First-principles data

## BaCaPb (space group Pnma, #62)
r²SCAN results
unit-cell volume (Z = 4): 466.7 Å³
volume per atom: 38.89 Å³

## Re3N (space group P-6m2, #187)
r²SCAN results
volume of the unit cell (4 atoms): 48.87 Å³
volume per atom: 12.22 Å³

## SrIn4 (space group I4/mmm, #139)
PBEsol results
cell volume: 284.5 Å³
number of atoms in the cell: 10

## Rb4NaCuO3 (space group Immm)
r2SCAN+rVV10 results
volume of the unit cell: 409.5 Å³
number of formula units Z: 2
volume per atom: 22.75 Å³